Ru2Co3 (110) surface (space group #71), thickness t = 8.4 Å | PBEsol+DMFT | linear specific heat coefficient γ: 56.50 mJ/(mol K²)
CeBeGeH (space group #129) | r2SCAN meta-GGA | E_above_hull: 104 meV/atom | E_coh: 4.11 eV/atom | electronic density of states at the Fermi level N(E_F): 0.26 per eV per atom | bare linear specific-heat coefficient γ_b: 2.44 mJ/(mol K²) | ρ_calc: 6.07 g/cm3
NiRh2Cu (space group I-4m2) | r2SCAN meta-GGA | E_above_hull: 52 meV/atom | E_coh: 4.81 eV/atom | electronic density of states at the Fermi level N(E_F): 1.18 per eV per atom | bare linear specific-heat coefficient γ_b: 11.16 mJ/(mol K²) | ρ_calc: 10.95 g/cm3
Co2PtNi3Al6, (100) film, about 12 Å thick ({102} on the underlying tetragonal axes) | PBEsol+DMFT | linear specific heat coefficient γ: 23.27 mJ/(mol K²)
C5H3N3 (space group #19) | r2SCAN+rVV10 | S_vib at 50 K: 19 J/(mol K) | S_vib at 100 K: 50 J/(mol K) | S_vib at 200 K: 97 J/(mol K) | S_vib at 298 K: 136 J/(mol K) | S_vib at 600 K: 238 J/(mol K) | S_vib at 1000 K: 341 J/(mol K)
LaAg5 (space group #216) | r2SCAN meta-GGA | E_above_hull: 8 meV/atom | E_coh: 3.23 eV/atom | electronic density of states at the Fermi level N(E_F): 0.43 per eV per atom | bare linear specific-heat coefficient γ_b: 6.12 mJ/(mol K²) | ρ_calc: 9.17 g/cm3
LaSe2S (space group Cmcm) | r2SCAN+rVV10 | E_above_hull: 38 meV/atom | E_coh: 4.74 eV/atom | electronic density of states at the Fermi level N(E_F): 0.17 per eV per atom | bare linear specific-heat coefficient γ_b: 1.60 mJ/(mol K²) | ρ_calc: 5.65 g/cm3
RhCu5 (space group P4/mmm) | PBEsol+DMFT | linear specific heat coefficient γ: 10.584 mJ/(mol K²)
Ag2HgSnTe4 (space group I-4) | r2SCAN+rVV10, harmonic | edge wavenumber ratio ν_high/ν_low for the first gap in the r2SCAN lattice vibration spectrum (1 in the absence of a gap): 1.17 | zero-point energy (ZPE) calculated with r2SCAN: 17.9 meV/atom | harmonic vibrational entropy at 298 K from r2SCAN: 399.2 J/(mol K)
Rh5Sn (space group C2/m) | r2SCAN meta-GGA | E_above_hull: 54 meV/atom | E_coh: 5.22 eV/atom | electronic density of states at the Fermi level N(E_F): 1.25 per eV per atom | bare linear specific-heat coefficient γ_b: 17.64 mJ/(mol K²) | ρ_calc: 11.96 g/cm3 | ΔE_f with SOC: -0.137 eV/atom
59HfO2·31TiO2·10SiO2 glass | r2SCAN+rVV10 (remark: a learned potential made the glass) | phonon entropy S_ph (T = 300 K): 2.24 k_B per atom | E_ZPE: 73.8 meV/atom
Tl2Cr2TaSe6 (space group #12) | r2SCAN+rVV10 | E_above_hull: 73 meV/atom | E_coh: 4.06 eV/atom | electronic density of states at the Fermi level N(E_F): 0.15 per eV per atom | bare linear specific-heat coefficient γ_b: 4.0 mJ/(mol K²) | ρ_calc: 7.05 g/cm3 | ΔE_f with SOC: -0.690 eV/atom
Ca3Ni7B2 (space group #194) | PBEsol+DMFT at 600 K with a fixed double counting | relative DMFT spectral weight of the magnetic ions at the poorer gap edge (taken as 0 for no gap or a gap set by a wide band): 0.00 % | electronic heat capacity coefficient by DMFT: 7.7 mJ/(mol K²)
Ti2NbAs2 (space group #127) | r2SCAN meta-GGA | E_above_hull: 83 meV/atom | E_coh: 5.14 eV/atom | electronic density of states at the Fermi level N(E_F): 0.58 per eV per atom | bare linear specific-heat coefficient γ_b: 6.80 mJ/(mol K²) | ρ_calc: 6.91 g/cm3
HfNbP2 (space group #160) | PBEsol+DMFT | linear specific heat coefficient γ: 5.944 mJ/(mol K²)
TaRh2Al (space group P4/mmm), -3% uniaxial strain along [110] | PBEsol+DMFT | linear specific heat coefficient γ: 4.556 mJ/(mol K²)